Simulation summary

We ran HSE06 + SOC on electrons in YPSe2S2 in P-1 and found that its Seebeck coefficient S at room temperature and doping concentration 1e+18 cm⁻³ is -549 uV/K, its Seebeck coefficient S at room temperature and doping concentration 1e+19 cm⁻³ is -352 uV/K, its Seebeck coefficient S at room temperature and doping concentration 1e+20 cm⁻³ is -168 uV/K and its Seebeck coefficient S at room temperature and doping concentration 1e+21 cm⁻³ is -44 uV/K.
We ran r²SCAN + SOC on electron carriers in BaSrCaMgSi2O8 in P3m1 and found that its Seebeck coefficient S at room temperature and doping concentration 1e+18 cm⁻³ is -389 uV/K, its Seebeck coefficient S at room temperature and doping concentration 1e+19 cm⁻³ is -200 uV/K and its Seebeck coefficient S at room temperature and doping concentration 1e+20 cm⁻³ is -63 uV/K.
When p-type conduction in TlAgI2 in I4/mcm is calculated with r²SCAN + SOC, the Seebeck coefficient S at room temperature and doping concentration 1e+18 cm⁻³ is 526 uV/K, the Seebeck coefficient S at room temperature and doping concentration 1e+19 cm⁻³ is 336 uV/K, the Seebeck coefficient S at room temperature and doping concentration 1e+20 cm⁻³ is 192 uV/K and the Seebeck coefficient S at room temperature and doping concentration 1e+21 cm⁻³ is 101 uV/K.
When electron carriers in ZnTe in Cmcm is calculated with r²SCAN + SOC (remark: The undoped crystal's own electrons and holes change the coefficient by 10 μV/K or more up to 10²¹ per cm³ at 300 K, up to 10²¹ at 600 K and up to 10²¹ at 900 K, and the second set's often at heavier doping and lower temperature too. Those values, of which some even have their sign reversed, hang on the overlap, and on giving electrons and holes the same relaxation time. r2SCAN can close a real gap), the Seebeck coefficient S at room temperature and doping concentration 1e+18 cm⁻³ is 9 uV/K, the Seebeck coefficient S at room temperature and doping concentration 1e+19 cm⁻³ is 9 uV/K, the Seebeck coefficient S at room temperature and doping concentration 1e+20 cm⁻³ is 9 uV/K and the Seebeck coefficient S at room temperature and doping concentration 1e+21 cm⁻³ is 9 uV/K.
When electron carriers in RbLiSO4 in P21/c is calculated with r²SCAN + SOC, the Seebeck coefficient S at room temperature and doping concentration 1e+18 cm⁻³ is -422 uV/K, the Seebeck coefficient S at room temperature and doping concentration 1e+19 cm⁻³ is -230 uV/K and the Seebeck coefficient S at room temperature and doping concentration 1e+20 cm⁻³ is -77 uV/K.
When holes in Sr2SeS in P4/mmm is calculated with r²SCAN + SOC, the Seebeck coefficient S at room temperature and doping concentration 1e+18 cm⁻³ is 509 uV/K, the Seebeck coefficient S at room temperature and doping concentration 1e+19 cm⁻³ is 315 uV/K, the Seebeck coefficient S at room temperature and doping concentration 1e+20 cm⁻³ is 141 uV/K and the Seebeck coefficient S at room temperature and doping concentration 1e+21 cm⁻³ is 50 uV/K.
When electrons in TiNb3O6 in R-3 is calculated with r²SCAN+U + SOC (remark: The undoped crystal's own electrons and holes change the coefficient by 10 μV/K or more up to 10¹⁸ per cm³ at 600 K and up to 10²⁰ at 900 K, and the second set's often at heavier doping and lower temperature too. Those values, of which some even have their sign reversed, hang on the gap, and on giving electrons and holes the same relaxation time. HSE06 gives these bands a gap of 1.36 eV), the Seebeck coefficient S at room temperature and doping concentration 1e+18 cm⁻³ is -715 uV/K, the Seebeck coefficient S at room temperature and doping concentration 1e+19 cm⁻³ is -517 uV/K, the Seebeck coefficient S at room temperature and doping concentration 1e+20 cm⁻³ is -320 uV/K and the Seebeck coefficient S at room temperature and doping concentration 1e+21 cm⁻³ is -131 uV/K.
We ran r²SCAN + SOC on p-type conduction in AgBS2 in R3c and found that its Seebeck coefficient S at room temperature and doping concentration 1e+18 cm⁻³ is 619 uV/K, its Seebeck coefficient S at room temperature and doping concentration 1e+19 cm⁻³ is 421 uV/K, its Seebeck coefficient S at room temperature and doping concentration 1e+20 cm⁻³ is 226 uV/K and its Seebeck coefficient S at room temperature and doping concentration 1e+21 cm⁻³ is 61 uV/K.
When electron carriers in InSbO4 in P21/c is calculated with HSE06 + SOC, the Seebeck coefficient S at room temperature and doping concentration 1e+18 cm⁻³ is -316 uV/K, the Seebeck coefficient S at room temperature and doping concentration 1e+19 cm⁻³ is -137 uV/K and the Seebeck coefficient S at room temperature and doping concentration 1e+20 cm⁻³ is -36 uV/K.
When electron carriers in ZrSe5 in Cmcm is calculated with HSE06 + SOC, the Seebeck coefficient S at room temperature and doping concentration 1e+18 cm⁻³ is -342 uV/K, the Seebeck coefficient S at room temperature and doping concentration 1e+19 cm⁻³ is -203 uV/K, the Seebeck coefficient S at room temperature and doping concentration 1e+20 cm⁻³ is -64 uV/K and the Seebeck coefficient S at room temperature and doping concentration 1e+21 cm⁻³ is -12 uV/K.
We ran DFT-HSE06 on electron carriers in Ba2NdNbO6 in Fm-3m and found that its Seebeck coefficient S at room temperature and doping concentration 1e+18 cm⁻³ is -663 uV/K, its Seebeck coefficient S at room temperature and doping concentration 1e+19 cm⁻³ is -465 uV/K, its Seebeck coefficient S at room temperature and doping concentration 1e+20 cm⁻³ is -267 uV/K and its Seebeck coefficient S at room temperature and doping concentration 1e+21 cm⁻³ is -82 uV/K.
When electron carriers in SnF3 in Fm-3m is calculated with HSE06 + SOC, the Seebeck coefficient S at room temperature and doping concentration 1e+18 cm⁻³ is -525 uV/K, the Seebeck coefficient S at room temperature and doping concentration 1e+19 cm⁻³ is -328 uV/K, the Seebeck coefficient S at room temperature and doping concentration 1e+20 cm⁻³ is -147 uV/K and the Seebeck coefficient S at room temperature and doping concentration 1e+21 cm⁻³ is -39 uV/K.
We ran r²SCAN + SOC on p-type conduction in Pb8Zn(BO3)6 in R-3 and found that its Seebeck coefficient S at room temperature and doping concentration 1e+18 cm⁻³ is 665 uV/K, its Seebeck coefficient S at room temperature and doping concentration 1e+19 cm⁻³ is 467 uV/K, its Seebeck coefficient S at room temperature and doping concentration 1e+20 cm⁻³ is 272 uV/K and its Seebeck coefficient S at room temperature and doping concentration 1e+21 cm⁻³ is 98 uV/K.
We ran HSE06 + SOC on holes in Sr2PtTiO6 in I4/m and found that its Seebeck coefficient S at room temperature and doping concentration 1e+18 cm⁻³ is 694 uV/K, its Seebeck coefficient S at room temperature and doping concentration 1e+19 cm⁻³ is 496 uV/K, its Seebeck coefficient S at room temperature and doping concentration 1e+20 cm⁻³ is 305 uV/K and its Seebeck coefficient S at room temperature and doping concentration 1e+21 cm⁻³ is 137 uV/K.
We ran r²SCAN + SOC on electron carriers in C10H14CuIS2 in C2/m and found that its Seebeck coefficient S at room temperature and doping concentration 1e+18 cm⁻³ is -658 uV/K, its Seebeck coefficient S at room temperature and doping concentration 1e+19 cm⁻³ is -460 uV/K, its Seebeck coefficient S at room temperature and doping concentration 1e+20 cm⁻³ is -264 uV/K and its Seebeck coefficient S at room temperature and doping concentration 1e+21 cm⁻³ is -81 uV/K.
When p-type conduction in alpha-HfNBr is calculated with HSE06 + SOC, the Seebeck coefficient S at room temperature and doping concentration 1e+18 cm⁻³ is 507 uV/K, the Seebeck coefficient S at room temperature and doping concentration 1e+19 cm⁻³ is 309 uV/K, the Seebeck coefficient S at room temperature and doping concentration 1e+20 cm⁻³ is 117 uV/K and the Seebeck coefficient S at room temperature and doping concentration 1e+21 cm⁻³ is 15 uV/K.